Simulation summary

| Crystal | Symmetry | Method | Conventional cell volume [Å³] | Number of formula units Z | Volume per atom [Å³] |
|---|---|---|---|---|---|
| AlPtCoTa | F-43m, no. 216 | r²SCAN-L | 237.0 | 4 | 14.81 |